Simulation summary

Compound & Symmetry & Functional & L* value & a* & CIELAB b* & C* value in CIELAB color space \\
\hline
AgTe2Se3 & I4/mmm, tetragonal & r2SCAN+rVV10 & 89 & 1 & -3 & 3 \\
barium calcium palladium boride (BaCaPd8B2) & P6/mmm, hexagonal & r²SCAN & 77 & -3 & 1 & 3 \\
Zr5GaSn3 & P63/mcm & r²SCAN & 75 & 0.00 & 4 & 4 \\
hafnium titanium arsenide (HfTiAs) & I4/mmm, tetragonal & r²SCAN & 76 & 2 & 1 & 3 \\
Sr-Ag-Ga compound SrAg6Ga4 & P-6m2, hexagonal & r²SCAN & 87 & 2 & 5 & 6 \\
Zr-Mn-Al compound Zr2Mn3Al & P6_3/mmc, hexagonal & r²SCAN & 79 & 1 & 2 & 3 \\
NiPd2Ge4 & R-3m & r²SCAN & 80 & 1 & -1 & 1 \\
strontium gallium germanide (Sr2Ga5Ge) & Cmcm, orthorhombic & r²SCAN & 80 & 0.00 & -4 & 4 \\
La-Pd-Zn-Ga compound La2PdZn4Ga3 & P-4m2, tetragonal & r²SCAN & 81 & -1 & 5 & 6 \\
Ta-Ru-Al compound Ta4Ru5Al & P4/mmm, tetragonal & r²SCAN & 77 & -1 & -3 & 3 \\
Ta-Nb-Rh compound Ta5Nb5Rh2 & C2/m, monoclinic & r²SCAN & 84 & 0.00 & 5 & 5 \\
Zr-Cu-Ga compound Zr2CuGa3 & Fmmm, orthorhombic & r²SCAN & 75 & 1 & 3 & 4 \\
Y-Mg-Cu compound YMg6Cu6 & Immm, orthorhombic & r²SCAN & 87 & 1 & 17 & 17 \\
scandium tungsten silicide (Sc2W4Si5) & Ibam, orthorhombic & r²SCAN & 76 & 1 & 2 & 2 \\
Ca-La-Au compound CaLaAu10 & Pmmm, orthorhombic & r²SCAN & 79 & 9 & 8 & 12 \\
Pd-Ag compound PdAg3 & Pm-3m, cubic & r²SCAN & 82 & 1 & 12 & 12 \\
Pu-Ga compound PuGa4 & Imma, orthorhombic & r²SCAN & 85 & 1 & 0.00 & 1 \\
Ni-Cu-Ga compound Ni5CuGa4 & P4/mmm, tetragonal & r²SCAN & 75 & 2 & 7 & 7 \\
Pd-Pt-Zn compound PdPtZn6 & P4/mmm, tetragonal & r²SCAN & 83 & 7 & 7 & 10 \\
Mg-Rh compound MgRh7 & Fm-3m, cubic & r²SCAN & 92 & 0.00 & 5 & 5 \\
Y-Au-In compound Y3AuIn2 & P4/mmm, tetragonal & r²SCAN & 79 & 0.00 & -1 & 1 \\
Y6GeAs2S3 & C2/m & r²SCAN & 59 & 1 & -3 & 3 \\
Fe-Rh-Al compound FeRhAl2 & P4/mmm, tetragonal & r²SCAN & 75 & 3 & 4 & 5 \\
Pr-Tl compound Pr3Tl5 & Cmcm, orthorhombic & r²SCAN & 79 & 1 & 0.00 & 1 \\